## W(S₁₋ₓOₓ)₂ (x = 0.128) [R3m], random alloy
r2SCAN+rVV10 results
atomic volume: 17.6 Å^3/atom

## Ga₂AlPAs₂ [P3m1], V_As (q = 0) center (site 3 of 4), 48-site supercell
r2SCAN results
mean radial shift ⟨Δr⟩ of the defect's first neighbours (negative if inward): -0.201 angstrom
max. displacement of host atoms: 0.317 angstrom

## Hf₂AgAu [P4mm]
r2SCAN results
mean Bader effective charge QB of Hf: 0.97 e
mean Bader effective charge QB of Ag: -0.65 e
mean Bader effective charge QB of Au: -1.18 e

## Mg₂NbPd₃ [P4/mmm]
r2SCAN results
L* value: 81
CIELAB a* (+ red, − green): 8
colour coordinate b*: 3
metric chroma C*ab: 8